Computed values

r²SCAN predicts that Ti9C6Sb2 (P-31m) has a volume of the conventional unit cell (Z = 1) of 232.9 Å³ and a volume per atom of 13.70 Å³.
MACE-MPA-0 (machine-learned potential) predicts that Sn2Cd2S3Se (Pmm2) has a volume of the conventional unit cell of 245.4 Å³ and a number of formula units Z of 1.
r²SCAN predicts that anhydrous sodium tetraborate (I41cd) has a volume of the conventional unit cell (104 atoms) of 1037 Å³.
GGA-PBEsol gives GaAlPSb (R3m) a volume of the conventional unit cell (hexagonal axes) of 293.8 Å³, a number of formula units Z of 3 and a volume per atom of 24.48 Å³.
HISS gives ordered Mg0.75Cd0.25Ge2 (R-3m) a volume of the conventional unit cell (hexagonal axes, 36 atoms) of 762.3 Å³ and a volume per atom of 21.18 Å³.
PET-OMat-S (machine-learned potential) gives Sr2HfTaO6 (P4/mmm) a volume of the conventional unit cell (10 atoms) of 138.0 Å³.
optB86b-vdW predicts that AlBP2 (P-3m1) has a volume of the conventional unit cell of 111.4 Å³ and a number of atoms in the cell of 8.
r²SCAN gives BaRu3Cu2 (P6/mmm) a volume of the conventional unit cell (Z = 1) of 103.1 Å³.
r2SCAN+rVV10 predicts that SrGe5(P2Se6)3 (Pc) has a volume of the conventional unit cell of 1531 Å³ and a number of formula units Z of 2.
r²SCAN gives Y2CdS4 (I-4m2) a volume of the conventional unit cell of 323.4 Å³ and a number of atoms in the cell of 14.
revTPSS gives L11 NiCu a volume of the conventional unit cell (hexagonal axes, Z = 3) of 64.20 Å³.
SevenNet-0 (machine-learned potential) gives Li3Ni3TeO8 (R-3m) a volume of the conventional unit cell (hexagonal axes) of 462.2 Å³ and a number of formula units Z of 3.
r²SCAN predicts that A15 trivanadium silicide (Pm-3n) has a volume of the conventional unit cell of 102.3 Å³ and a number of formula units Z of 2.
r2SCAN+rVV10 gives In5Se6 (C2/m) a volume of the conventional unit cell of 553.1 Å³ and a number of formula units Z of 2.
GGA-PBE predicts that hexagonal ferrous telluride has a volume of the conventional unit cell (Z = 2) of 74.01 Å³ and a volume per atom of 18.50 Å³.
HISS gives TiNi2Al3 (P4/mmm) a volume of the conventional unit cell of 78.14 Å³ and a number of atoms in the cell of 6.
r²SCAN predicts that Pb3CdRu4O14 (C2) has a volume of the conventional unit cell of 552.6 Å³ and a number of formula units Z of 2.
r²SCAN predicts that PbHg2STe2 (P3m1) has a volume of the conventional unit cell of 211.2 Å³ and a number of formula units Z of 1.
r2SCAN+rVV10 predicts that TlGe3SbTe5 (R3m) has a volume of the conventional unit cell (hexagonal axes) of 879.9 Å³ and a number of atoms in the cell of 30.
EAM (force field) gives FeCo9Pd2 (P3m1) a volume of the conventional unit cell (Z = 1) of 142.8 Å³.
rMS-RPBEl gives Ba3GaO (Pm-3m) a volume of the conventional unit cell of 164.5 Å³ and a number of formula units Z of 1.
MACE-MPA-0 (machine-learned potential) gives CrRu2Ir6 (C2/m) a volume of the conventional unit cell of 253.3 Å³ and a number of atoms in the cell of 18.
rMS-RPBEl gives Nb3CuN (Pm-3m) a volume of the conventional unit cell of 73.67 Å³ and a number of formula units Z of 1.
PET-OMat-S (machine-learned potential) gives CaRh2GaGe (I4mm) a volume of the conventional unit cell of 185.1 Å³ and a number of atoms in the cell of 10.